DFT results

BaZn(BO3)F (space group P-6, No. 174), S incorporated on the F sublattice / HSE / charge-state transition level (3+/+) referenced to the VBM 0.97 eV / charge-state transition level (3+/+) under the CBM 4.50 eV / charge-state transition level (+/-) referenced to the VBM 2.12 eV / charge-state transition level (+/-) under the CBM 3.36 eV
Ba8Ru3N8 (space group C2/m) / r²SCAN / mean net atomic charge of Ba from Bader analysis 1.31 e / mean net atomic charge of Ru from Bader analysis 0.36 e / mean net atomic charge of N from Bader analysis -1.44 e